{"compound": "Mg2SBr2", "space_group": "R-3m", "method": "r2SCAN+rVV10", "conventional cell volume (hexagonal axes) [Å³]": 338.2, "number of formula units Z": 3}
{"compound": "Mg2Cd2ZnS3Se2", "space_group": "Cm", "method": "PET-OMAD-S (machine-learned potential)", "unit-cell volume [Å³]": 478.7, "number of formula units Z": 2, "volume per atom [Å³]": 23.94}
{"compound": "Zn2Ca2S3O", "space_group": "Pmm2", "method": "DFT-PBEsol", "cell volume (Z = 1) [Å³]": 140.0}
{"compound": "Si3C5", "space_group": "P-43m", "method": "GFN1-xTB (tight binding)", "volume of the unit cell (Z = 1) [Å³]": 77.22}